{"compound": "Au3Ba3As2", "space_group": "No. 63", "method": "r2SCAN+rVV10", "DOS(E_F) [per eV per atom]": 0.26}
{"compound": "Ag2MgGeS4", "space_group": "I-42m", "method": "DFT (PBEsol)", "theoretical density [g/cm^3]": 4.941, "mean nearest-neighbour (NN) spacing [angstrom]": 2.417, "unit cell dimension a [angstrom]": 6.902, "cell length c [angstrom]": 6.221, "mean Ag-site bond distance (CN = 10) [angstrom]": 3.002}
{"compound": "MnAl2I6Cl2", "space_group": "C2/m", "method": "r2SCAN+U+rVV10", "absolute value of eQV_zz/h at the aluminum nucleus [MHz]": 3.59, "highest NQR transition frequency for Al [MHz]": 1.01, "V_zz(Cl) [×10²¹ V/m²]": 13.2, "EFG asymmetry (Cl)": 0.31, "absolute value of eQV_zz/h at the chlorine nucleus [MHz]": 26.2, "highest NQR transition frequency for Cl [MHz]": 13.3}
{"compound": "ZnIr2Hf3", "space_group": "No. 65", "method": "r2SCAN meta-GGA", "bulk resistivity times mean free path along the axis where the product is largest [×10⁻¹⁶ Ω m²]": 18.3}
{"compound": "Sn2CdPb2S5", "space_group": "No. 166", "system": "(0001) biaxial strain, ε = -0.5%", "method": "HSE06 hybrid DFT", "calculated minimum vertical band gap [eV]": 0.654, "total energy per atom referenced to zero strain [meV atom⁻¹]": 0.416, "⟨σ_∥⟩ (tension positive) [GPa]": -0.478}
{"compound": "ThBa2S6", "space_group": "No. 137", "method": "r2SCAN-L", "remark": "doubtful: it includes the strain energy of another functional's geometry", "formation energy per atom [eV per atom]": -1.9}
{"compound": "MgLiP", "space_group": "No. 62", "method": "r2SCAN meta-GGA", "E above hull [meV atom⁻¹]": 12, "cohesive energy per atom [eV per atom]": 3.11, "theoretical density [g/cm^3]": 1.91}
{"compound": "AgHf4N3", "space_group": "R-3m", "method": "r2SCAN meta-GGA", "Ag 4d PDOS at E_F (states/eV/Ag atom)": 0.044, "Hf 5d PDOS at E_F (states/eV/Hf atom)": 0.33, "N 2p PDOS at E_F (states/eV/N atom)": 0.050}